Calculated properties

Al3PdLa (Pnma, #62) / DFT (r2SCAN) / abs(C_Q) for Pd: 25.6 MHz / highest NQR transition frequency for Pd: 7.53 MHz
RhNi2MgC (P4/mmm, #123) / DFT (r2SCAN) / abs(C_Q) for Ni: 12.5 MHz / highest NQR transition frequency for Ni: 6.96 MHz / rhodium electric field gradient (V_zz): -2.16 ×10²¹ V/m² / electric field gradient asymmetry η at the rhodium nucleus: 0.00 / carbon electric field gradient (V_zz): -0.19 ×10²¹ V/m² / electric field gradient asymmetry η at the carbon nucleus: 0.00
AlSc3O (Cmcm, #63) / DFT (r2SCAN) / abs(C_Q) for O: 0.545 MHz / highest NQR transition frequency for O: 0.157 MHz
La4ON2 (R-3m) / r²SCAN+rVV10 / abs(C_Q) for N: 0.144 MHz / highest NQR transition frequency for N: 0.108 MHz
potassium pentafluorobismuthate(III) (Pnma, #62) / DFT (r2SCAN) / abs(C_Q) for Bi: 106 MHz / highest NQR transition frequency for Bi: 16.7 MHz
strontium magnesium niobate (P-3m1, #164) / DFT (r2SCAN) / abs(C_Q) for Nb: 8.19 MHz / highest NQR transition frequency for Nb: 1.36 MHz
Cu15Mn2La2 (R-3m, #166) / DFT (r2SCAN) / abs(C_Q) for Mn: 31.7 MHz / highest NQR transition frequency for Mn: 9.51 MHz
MoSr2K3O6 (C2/m, #12) / r²SCAN+U / abs(C_Q) for Mo: 2.64 MHz / highest NQR transition frequency for Mo: 0.790 MHz
CuLaSi (I41md, #109) / DFT (r2SCAN) / abs(C_Q) for Cu: 50.2 MHz / highest NQR transition frequency for Cu: 25.1 MHz / silicon electric field gradient (V_zz): -0.60 ×10²¹ V/m² / electric field gradient asymmetry η at the silicon nucleus: 0.67
Pd4Li3Ge (I4/mmm, #139) / DFT (r2SCAN) / abs(C_Q) for Ge: 6.47 MHz / highest NQR transition frequency for Ge: 1.08 MHz
indium monobismuthide (P63/m, #176) / r²SCAN+rVV10 / abs(C_Q) for Bi: 67.6 MHz / highest NQR transition frequency for Bi: 10.7 MHz
RbKAs2O6 (C2/c) / DFT (r2SCAN) / abs(C_Q) for K: 1.08 MHz / highest NQR transition frequency for K: 0.541 MHz / arsenic electric field gradient (V_zz): -20.1 ×10²¹ V/m² / electric field gradient asymmetry η at the arsenic nucleus: 0.47 / abs(C_Q) for As: 151 MHz / highest NQR transition frequency for As: 78.2 MHz
BeH2Br2 (C2/c) / r²SCAN+rVV10 / abs(C_Q) for H: 0.224 MHz / highest NQR transition frequency for H: 0.168 MHz / bromine electric field gradient (V_zz): -27.2 ×10²¹ V/m² / electric field gradient asymmetry η at the bromine nucleus: 0.78 / abs(C_Q) for Br: 203 MHz / highest NQR transition frequency for Br: 111 MHz
TaSr3NaS6 (R-3c, #167) / DFT (r2SCAN) / abs(C_Q) for Sr: 28.1 MHz / highest NQR transition frequency for Sr: 4.66 MHz / tantalum electric field gradient (V_zz): -1.00 ×10²¹ V/m² / electric field gradient asymmetry η at the tantalum nucleus: 0.00 / abs(C_Q) for Ta: 76.5 MHz / highest NQR transition frequency for Ta: 16.4 MHz
TiNb2S4 (C2/m) / DFT (r2SCAN) / abs(C_Q) for Nb: 26.9 MHz / highest NQR transition frequency for Nb: 4.46 MHz
SrLaIn2 (P4/mmm) / DFT (r2SCAN) / abs(C_Q) for La: 21.0 MHz / highest NQR transition frequency for La: 4.49 MHz / indium electric field gradient (V_zz): 3.82 ×10²¹ V/m² / electric field gradient asymmetry η at the indium nucleus: 0.72 / abs(C_Q) for In: 71.4 MHz / highest NQR transition frequency for In: 11.4 MHz